Crystal  Symmetry  Method  Remark  Net moment [μB/formula unit]
MnAuGa  P63/mmc  DFT (r2SCAN)  -  0.00
KAlPoTe  I2_12_12_1, orthorhombic  HSEsol  -  0.00
MnPt4CoNi3  Imm2, orthorhombic  N12  another spin order may be lower  7.66
X1-Lu2SiO5  -  r²SCAN+rVV10  -  0.00
LiMoO2  Pmmn, orthorhombic  r²SCAN+U  -  0.00
SrW5Si3  Pmma, orthorhombic  DFT (r2SCAN)  -  0.00
Cs2AgAlC6  Pmm2, orthorhombic  DFT (r2SCAN)  -  0.00
Ti4NiH5  I-4m2, tetragonal  DFT (r2SCAN)  -  0.00
U2MnC3  Immm, orthorhombic  DFT (r2SCAN)  -  0.00
FeCo2Al3  P4/mmm, tetragonal  DFT (r2SCAN)  -  0.00
TiMo2Co  Imm2, orthorhombic  DFT (r2SCAN)  another spin order may be lower  1.58
AlSiP3  Pnma, orthorhombic  DFT (r2SCAN)  -  0.00
Ni3Pd  Fm-3m, cubic  DFT-PBE  another spin order may be lower  2.27
CrCo5  P4/mmm  mBEEF  another spin order may be lower  7.98
orthorhombic perovskite NaOsO3  -  hybrid DFT (HSE06)  in its own antiferromagnetic order  0.00
NaCa2LaS4  Cmmm  r²SCAN+rVV10  -  0.00
Ba6Dy3GaO12  P2/c  hybrid DFT (HSE06)  4f moments left out  0.00
MnNi  P2_1/m, monoclinic  DFT (r2SCAN)  -  0.00
Cs2KMoBr6  Fm-3m, cubic  r²SCAN+U+rVV10  -  0.00
claudetite (As2O3)  P21/c  r²SCAN+rVV10  -  0.00
FeCo3Ga2  P4/mmm  PBEsol+SOC  -  5.20
Y9Mg17  Cmmm  DFT (r2SCAN)  the magnetic order is undecided  1.94
SrAlO2F  P-42_1m, tetragonal  DFT (r2SCAN)  -  0.00
Cs2MoOCl5  I4mm  SCAN0  another spin order may be lower  1.00